First-principles data

MgW<sub>4</sub>AlC<sub>2</sub> (P-6m2) by r2SCAN meta-GGA → volume of the conventional unit cell (8 atoms) 109.1 Å³, volume per atom 13.64 Å³
YBiNb<sub>2</sub>O<sub>8</sub> (I-4) by DFT-LDA → volume of the conventional unit cell 296.2 Å³, number of atoms in the cell 24
KZnAs (P4/nmm) by PET-MAD-S 1.6 (machine-learned potential) → volume of the conventional unit cell 145.7 Å³, number of formula units Z 2, volume per atom 24.28 Å³
GeS<sub>2</sub>OF<sub>6</sub> (P1) by r2SCAN+D4 → volume of the conventional unit cell (10 atoms) 159.8 Å³, volume per atom 15.98 Å³
Ca<sub>2</sub>YS<sub>3</sub> (P-3m1) by r2SCAN+D3(BJ) → volume of the conventional unit cell 131.0 Å³, number of formula units Z 1
alpha-silver orthovanadate by revTPSS → volume of the conventional unit cell 453.5 Å³, number of formula units Z 4
Mg<sub>3</sub>Ni<sub>2</sub>Ga<sub>2</sub>O<sub>8</sub> (C2/m) by r2SCAN+U → volume of the conventional unit cell (Z = 2) 290.1 Å³
AlGa<sub>3</sub>O<sub>4</sub>F<sub>4</sub> (P-6m2) by HISS+SOC → volume of the conventional unit cell (12 atoms) 134.0 Å³
LaLuO3 (P3m1) by DFT (PBE) → volume of the conventional unit cell (Z = 1) 73.57 Å³
Ag<sub>2</sub>Se<sub>2</sub>O<sub>7</sub> (P2<sub>1</sub>/c) by r2SCAN meta-GGA → volume of the conventional unit cell 332.0 Å³, number of formula units Z 2
UTaN<sub>2</sub> (P6<sub>3</sub>/mmc) by r2SCAN meta-GGA → volume of the conventional unit cell 98.96 Å³, number of atoms in the cell 8
Mn<sub>2</sub>Pd<sub>5</sub>Pt (Pbam) by r2SCAN meta-GGA → volume of the conventional unit cell 237.8 Å³, number of formula units Z 2
MoW<sub>3</sub> (Fm-3m) by DFT (PBE) → volume of the conventional unit cell (16 atoms) 256.7 Å³
KSr<sub>7</sub>Ir<sub>4</sub>Ta<sub>4</sub>O<sub>24</sub> (P-1) by r2SCAN meta-GGA → volume of the conventional unit cell 1007 Å³, number of formula units Z 2, volume per atom 12.59 Å³
Lu<sub>4</sub>NO<sub>3</sub> (Pm-3m) by HSE06 hybrid DFT → volume of the conventional unit cell (Z = 1) 103.6 Å³
TaNbN2 (P-6m2) by PET-OMat-S (machine-learned potential) → volume of the conventional unit cell (4 atoms) 43.36 Å³
HfAsBi (P4/nmm) by DFT (PBEsol) → volume of the conventional unit cell (Z = 2) 139.2 Å³
PbMgSSe (R3m) by MACE-MPA-0 (machine-learned potential) → volume of the conventional unit cell (hexagonal axes) 287.1 Å³, number of atoms in the cell 12, volume per atom 23.92 Å³
SnSbF (P-6m2) by DFT-LDA → volume of the conventional unit cell (3 atoms) 59.19 Å³
InAl<sub>2</sub>P<sub>3</sub> (Imm2) by r2SCAN meta-GGA → volume of the conventional unit cell (Z = 2) 265.2 Å³
Cd2Al3InO8 (R-3m) by HSE06 hybrid DFT → volume of the conventional unit cell (hexagonal axes, 42 atoms) 470.6 Å³, volume per atom 11.21 Å³
SrIn2S4 (R-3m) by HSE06 hybrid DFT → volume of the conventional unit cell (hexagonal axes, 21 atoms) 588.6 Å³, volume per atom 28.03 Å³
Ti<sub>3</sub>Ir<sub>2</sub>NiGa<sub>2</sub>Al (Amm2) by r2SCAN meta-GGA → volume of the conventional unit cell (Z = 2) 262.6 Å³
LiGeNO (Pca2<sub>1</sub>) by MACE-MPA-0 (machine-learned potential) → volume of the conventional unit cell (Z = 4) 181.7 Å³, volume per atom 11.36 Å³
CsCl-type lithium iodide by DFT-LDA → volume of the conventional unit cell 53.18 Å³, number of atoms in the cell 2, volume per atom 26.59 Å³
C15 ZrCo<sub>2</sub> by EAM (force field) → volume of the conventional unit cell 333.0 Å³, number of formula units Z 8, volume per atom 13.88 Å³
B2 ScAl (Pm-3m) by rev-vdW-DF2 → volume of the conventional unit cell (2 atoms) 37.96 Å³, volume per atom 18.98 Å³
cubic aluminum arsenide by DFT (PBE) → volume of the conventional unit cell (8 atoms) 188.0 Å³
TiCo<sub>3</sub> (Fm-3m) by DFT-LDA → volume of the conventional unit cell (16 atoms) 176.9 Å³
Ga<sub>6</sub>B (P1) by r2SCAN meta-GGA → volume of the conventional unit cell 740.5 Å³, number of formula units Z 6, volume per atom 17.63 Å³
mullite-type Bi<sub>2</sub>Al<sub>4</sub>O<sub>9</sub> by r2SCAN0 → volume of the conventional unit cell 351.3 Å³, number of formula units Z 2
RbZnAuS2 (Cmme) by r2SCAN+SOC → volume of the conventional unit cell (20 atoms) 503.1 Å³